Simulation summary

Al2CS (P-4m2), S on C's site, in the growth that favours it most by r²SCAN with HSE06 band edges (remark: further charges may be stable; Its formation energy is below zero at every Fermi level, so either the crystal takes up this defect in bulk, or a competing phase that would limit it isn't listed) => defect formation energy of the +2 charge state for E_F at the valence band edge -2.81 eV, defect formation energy of the +1 charge state for E_F at the valence band edge -1.78 eV, defect formation energy of the 0 charge state for E_F at the valence band edge -0.63 eV
CaGaO(BO3) (Ccc2, #37), temperature: 300 K by r²SCAN => phonon thermal conductivity 3.5 W/(m K), lattice thermal conductivity without isotope scattering 3.5 W/(m K), phonon thermal conductivity for a grain size of 100 nm 2.5 W/(m K), phonon thermal diffusivity D_ph 1.7 mm²/s, constant-volume heat capacity 2.08 MJ/(m³ K), C_v-weighted anharmonic phonon linewidth as % of frequency 2.5
LaY5N6 (C2/m, #12) by r²SCAN => shear modulus G 113 GPa, elastic modulus (E) 274 GPa, transverse contraction ratio 0.22, density ρ 6.02 g cm⁻³, bulk modulus −V(∂P/∂V) 161 GPa, elastic anisotropy index Aᵁ 0.00
MgZr2Ru5Si2 (P4/mbm, #127) by r²SCAN => 4d orbital population per Zr atom (occupied states) 2.8, mean energy of the filled zirconium 4d states measured from the Fermi level -2.38 eV, 4d orbital population per Ru atom (occupied states) 7.6, mean energy of the filled ruthenium 4d states measured from the Fermi level -2.33 eV, 3p orbital population per Si atom (occupied states) 2.6, mean energy of the filled silicon 3p states measured from the Fermi level -4.32 eV